Computed values

Within DFT-r2SCAN, the Ba-In compound Ba5In2 in Ibam is found to have an energy above hull of 8 meV/atom, a cohesive energy of 2.53 eV/atom, a states at Fermi level of 0.29 per eV per atom, an unenhanced Sommerfeld coefficient of 4.76 mJ/(mol K²) and a density of 4.72 g/cm³. Within DFT-r2SCAN, the Ca-Ni-Pt-Ga compound Ca2NiPt4Ga3 in P-4m2 is found to have an energy above hull of 54 meV/atom, a cohesive energy of 4.85 eV/atom, a states at Fermi level of 0.48 per eV per atom, an unenhanced Sommerfeld coefficient of 11.4 mJ/(mol K²), a density of 10.39 g/cm³ and a formation energy with spin-orbit coupling of -0.817 eV/atom. Within DFT-r2SCAN, EuRuOsP2 (europium ruthenium osmium phosphide) in I-4m2 is found to have an energy above hull of 0.0 meV/atom, a cohesive energy of 5.61 eV/atom, a states at Fermi level of 0.45 per eV per atom, an unenhanced Sommerfeld coefficient of 5.30 mJ/(mol K²), a density of 9.55 g/cm³ and a formation energy with spin-orbit coupling of -0.929 eV/atom. Nb2S in C2/m was studied in DFT-r2SCAN, where its energy above hull equals 16 meV/atom, its cohesive energy equals 6.05 eV/atom, its states at Fermi level equals 0.55 per eV per atom, its unenhanced Sommerfeld coefficient equals 3.93 mJ/(mol K²) and its density equals 6.83 g/cm³. In experiments on Cu2SnTe3 (cubic, F-43m), the density is 6.29 g/cm³ (X-ray density from lattice parameters). In experiments on Cu2SnTe3 (phase not stated), the formation enthalpy is -118.7 kJ/mol (298 K, EMF). Cu2SnTe3 in Cc was studied in r²SCAN+rVV10, where its energy above hull equals 19 meV/atom, its cohesive energy equals 3.36 eV/atom, its states at Fermi level equals 0.05 per eV per atom, its unenhanced Sommerfeld coefficient equals 0.78 mJ/(mol K²), its density equals 6.16 g/cm³ and its formation energy with spin-orbit coupling equals -0.144 eV/atom. Within DFT-r2SCAN, CaMo6S8 (calcium molybdenum sulfide) in R-3 is found to have an energy above hull of 0.0 meV/atom, a cohesive energy of 5.00 eV/atom, a states at Fermi level of 0.68 per eV per atom, an unenhanced Sommerfeld coefficient of 24.2 mJ/(mol K²) and a density of 5.16 g/cm³. Within DFT-r2SCAN, Zr3Ir2CuGa2Al in Amm2 is found to have an energy above hull of 14 meV/atom, a cohesive energy of 5.75 eV/atom, a states at Fermi level of 0.21 per eV per atom, an unenhanced Sommerfeld coefficient of 4.50 mJ/(mol K²), a density of 9.68 g/cm³ and a formation energy with spin-orbit coupling of -0.807 eV/atom. Within PBEsol+DMFT, Cu3Co in R-3m is found to have an electronic heat capacity coefficient γ of 34.896 mJ/(mol K²). Within DFT-r2SCAN, the Mg-Zn-In compound Mg5Zn2In in I4/mcm is found to have an energy above hull of 43 meV/atom, a cohesive energy of 1.81 eV/atom, a states at Fermi level of 0.38 per eV per atom, an unenhanced Sommerfeld coefficient of 7.28 mJ/(mol K²) and a density of 3.68 g/cm³. Within DFT-r2SCAN, the Ba-Rh-Ag-In compound BaRhAg2In4 in R-3m is found to have an energy above hull of 96 meV/atom, a cohesive energy of 3.18 eV/atom, a states at Fermi level of 0.35 per eV per atom, an unenhanced Sommerfeld coefficient of 6.56 mJ/(mol K²) and a density of 7.80 g/cm³. Within DFT-r2SCAN, Mn3AuN in Pm-3m is found to have a vibrational entropy (50 K) of 11.0 J/(mol K), a vibrational entropy (100 K) of 40.5 J/(mol K), a vibrational entropy (200 K) of 94.5 J/(mol K), a vibrational entropy (298 K) of 135.0 J/(mol K), a vibrational entropy (600 K) of 215.0 J/(mol K) and a vibrational entropy (1000 K) of 277.0 J/(mol K). Within DFT-r2SCAN, Zr6InSb2 (zirconium indium antimonide) in P-62m is found to have an energy above hull of 30 meV/atom, a cohesive energy of 5.22 eV/atom, a states at Fermi level of 0.32 per eV per atom, an unenhanced Sommerfeld coefficient of 6.75 mJ/(mol K²), a density of 7.28 g/cm³ and a formation energy with spin-orbit coupling of -0.593 eV/atom. Within r²SCAN+rVV10, Rb2Tl2Br5 (rubidium thallium bromide) in Ima2 is found to have an energy above hull of 88 meV/atom, a cohesive energy of 2.80 eV/atom, a states at Fermi level of 0.12 per eV per atom, an unenhanced Sommerfeld coefficient of 2.52 mJ/(mol K²), a density of 4.44 g/cm³ and a formation energy with spin-orbit coupling of -1.241 eV/atom. As measured, ZrO2 (P42/nmc) has a heat capacity of 51.6 J/(mol K) (tetragonal, ceramic, 298 K). Within DFT-r2SCAN, tetragonal ZrO2 is found to have an isochoric heat capacity (50 K) of 7.2 J/(mol K), an isochoric heat capacity (100 K) of 22.2 J/(mol K), an isochoric heat capacity (200 K) of 44.4 J/(mol K), an isochoric heat capacity (298 K) of 56.4 J/(mol K), an isochoric heat capacity (600 K) of 69.3 J/(mol K) and an isochoric heat capacity (1000 K) of 72.6 J/(mol K). Nb6BiSb (niobium bismuth antimonide) in Pm-3 was studied in r²SCAN, quasi-harmonic to first order, at constant pressure, with the electrons' part, if any, where its heat capacity at constant pressure at 300 K by r2SCAN equals 193.6 J/(mol K). Bi2CuPtO6 (bismuth copper platinum oxide) in P21/c was studied in DFT-r2SCAN, where its vibrational entropy (50 K) equals 27 J/(mol K), its vibrational entropy (100 K) equals 75 J/(mol K), its vibrational entropy (200 K) equals 165 J/(mol K), its vibrational entropy (298 K) equals 239 J/(mol K), its vibrational entropy (600 K) equals 394 J/(mol K) and its vibrational entropy (1000 K) equals 517 J/(mol K). Within DFT-r2SCAN, the Hf-Zr-Pt compound Hf3Zr2Pt2 in C2/m is found to have an energy above hull of 52 meV/atom, a cohesive energy of 6.65 eV/atom, a states at Fermi level of 0.78 per eV per atom, an unenhanced Sommerfeld coefficient of 12.81 mJ/(mol K²), a density of 12.51 g/cm³ and a formation energy with spin-orbit coupling of -0.682 eV/atom. the Co-Cu compound CoCu6 in C2/m was studied in PBEsol+DMFT, where its electronic heat capacity coefficient γ equals 31.591 mJ/(mol K²). Within PBEsol+DMFT, SrCuTeO6 in P-31c (+2.4% biaxial strain in (0001), no Poisson relaxation) is found to have an electronic heat capacity coefficient γ of 12.708 mJ/(mol K²). Within DFT-r2SCAN, the Ca-Pt-Ga compound Ca2PtGa3 in Cm is found to have an energy above hull of 2 meV/atom, a cohesive energy of 3.85 eV/atom, a states at Fermi level of 0.31 per eV per atom, an unenhanced Sommerfeld coefficient of 4.44 mJ/(mol K²), a density of 6.52 g/cm³ and a formation energy with spin-orbit coupling of -0.783 eV/atom. Within r²SCAN+U, CeH2CP2O6 in C2/m is found to have a vibrational entropy (50 K) of 12 J/(mol K), a vibrational entropy (100 K) of 44 J/(mol K), a vibrational entropy (200 K) of 114 J/(mol K), a vibrational entropy (298 K) of 174 J/(mol K), a vibrational entropy (600 K) of 318 J/(mol K) and a vibrational entropy (1000 K) of 448 J/(mol K). Ag2FeTeO6 in P21/c was studied in r²SCAN+U, where its energy above hull equals 77 meV/atom, its states at Fermi level equals 0.15 per eV per atom, its unenhanced Sommerfeld coefficient equals 3.5 mJ/(mol K²), its density equals 7.19 g/cm³ and its formation energy with spin-orbit coupling equals -0.908 eV/atom. In the lab, CdSiAs2 (chalcopyrite, I-42d) shows a density of 5.12 g/cm³ (298 K, X-ray). Within DFT-r2SCAN, CdSiAs2 in P-4m2 is found to have an energy above hull of 98 meV/atom, a cohesive energy of 2.98 eV/atom, a states at Fermi level of 0.012 per eV per atom, an unenhanced Sommerfeld coefficient of 0.12 mJ/(mol K²) and a density of 5.02 g/cm³. Pd2Sn3 in P63/mmc was studied in PBEsol+DMFT, where its electronic heat capacity coefficient γ equals 3.925 mJ/(mol K²). Within r²SCAN+rVV10, a-Nb19.9La12.2O67.9 (remark: a learned potential made the glass) is found to have a vibrational entropy at 300 K of 2.59 k_B per atom and a zero-point energy of 65.9 meV/atom. Within r²SCAN+rVV10, Bi2AsTe in R-3m is found to have an energy above hull of 95 meV/atom, a cohesive energy of 2.71 eV/atom, a states at Fermi level of 0.54 per eV per atom, an unenhanced Sommerfeld coefficient of 5.08 mJ/(mol K²), a density of 8.69 g/cm³ and a formation energy with spin-orbit coupling of -0.024 eV/atom. the Co-Pd-Ni compound Co4PdNi in Amm2 was studied in PBEsol+DMFT, where its electronic heat capacity coefficient γ equals 103.86 mJ/(mol K²). Within PBEsol+DMFT, ScCu7O12 (scandium copper oxide) in Im-3 (under biaxial strain of -1.5% in the (110) plane) is found to have an electronic heat capacity coefficient γ of 25.64 mJ/(mol K²). Within PBEsol+DMFT, corundum-type V2O3 in R-3c is found to have an electronic heat capacity coefficient γ of 80.00 mJ/(mol K²). Within DFT-r2SCAN, Sc5Zr2 in C2/c is found to have an energy above hull of 15 meV/atom, a cohesive energy of 4.49 eV/atom, a states at Fermi level of 0.95 per eV per atom, an unenhanced Sommerfeld coefficient of 15.75 mJ/(mol K²) and a density of 3.97 g/cm³. Within DFT-r2SCAN, Ba5In2Sb in I4/mcm is found to have an energy above hull of 16 meV/atom, a cohesive energy of 2.91 eV/atom, a states at Fermi level of 0.54 per eV per atom, an unenhanced Sommerfeld coefficient of 10.08 mJ/(mol K²), a density of 4.94 g/cm³ and a formation energy with spin-orbit coupling of -0.722 eV/atom. CaYNi2 in P4/mmm (on the lattice of CaYPt2) was studied in PBEsol+DMFT, where its electronic heat capacity coefficient γ equals 6.900 mJ/(mol K²).